DFT results

DFT (r2SCAN) run on CuPdZrSc [F-43m, #216] finished: average Bader charge of Sc = 1.57 e, average Bader charge of Zr = 1.46 e, average Bader charge of Pd = -1.86 e, average Bader charge of Cu = -1.17 e
r2SCAN+U run on Fe4SrBaO8 [Cmc21, #36] finished: average Bader charge of Ba = 1.61 e, average Bader charge of Sr = 1.68 e, average Bader charge of Fe = 1.76 e, average Bader charge of O = -1.29 e
r2SCAN+U run on Sc2CuB4O10 [P21/c, #14] finished: average Bader charge of Cu = 1.24 e, average Bader charge of Sc = 2.16 e, average Bader charge of B = 2.43 e, average Bader charge of O = -1.53 e
DFT (r2SCAN) run on Al2EuSi2 [P-3m1, #164] finished: average Bader charge of Eu = 1.32 e, average Bader charge of Al = 1.81 e, average Bader charge of Si = -2.47 e
DFT (r2SCAN) run on CuNi3Sr2Ge2 [P3m1, #156] finished: average Bader charge of Sr = 1.35 e, average Bader charge of Ni = -0.47 e, average Bader charge of Cu = -0.32 e, average Bader charge of Ge = -0.49 e
DFT (r2SCAN) run on Ir2Y3Si2 [Pbcm, #57] finished: average Bader charge of Y = 1.64 e, average Bader charge of Ir = -2.07 e, average Bader charge of Si = -0.39 e
r2SCAN+rVV10 run on NaGaHfBr6 [P-31c] finished: average Bader charge of Na = 0.87 e, average Bader charge of Ga = 0.72 e, average Bader charge of Hf = 2.32 e, average Bader charge of Br = -0.65 e
DFT (r2SCAN) run on GaCr2V4 [R-3m, #166] finished: average Bader charge of V = 0.32 e, average Bader charge of Cr = -0.19 e, average Bader charge of Ga = -0.92 e